| formula | symmetry | method | result |
|---|---|---|---|
| Sc-Ni-Ru compound Sc6NiRu5 | Immm | r2SCAN | convex hull distance ΔE_hull 0.0 meV atom⁻¹; E_coh 5.61 eV atom⁻¹; D(E_F) 0.54 per eV per atom; bare linear specific-heat coefficient γ_b 15.4 mJ/(mol K²); calculated density 7.14 g/cm³ |
| lithium lead bismuth chloride (Li2PbBiCl8) | P2/m | r2SCAN+rVV10 | convex hull distance ΔE_hull 73 meV atom⁻¹; E_coh 3.04 eV atom⁻¹; D(E_F) 0.16 per eV per atom; bare linear specific-heat coefficient γ_b 4.7 mJ/(mol K²); calculated density 3.93 g/cm³; E_form (SOC) -1.369 eV atom⁻¹ |
| Zr-Fe compound Zr3Fe2 | P4/mmm | r2SCAN | convex hull distance ΔE_hull 112 meV atom⁻¹; E_coh 5.29 eV atom⁻¹; D(E_F) 0.78 per eV per atom; bare linear specific-heat coefficient γ_b 9.25 mJ/(mol K²); calculated density 7.26 g/cm³ |
| sodium rhodium technetium sulfide (Na4Rh3TcS8) | R-3m | r2SCAN | convex hull distance ΔE_hull 54 meV atom⁻¹; E_coh 4.05 eV atom⁻¹; D(E_F) 0.13 per eV per atom; bare linear specific-heat coefficient γ_b 4.8 mJ/(mol K²); calculated density 4.40 g/cm³ |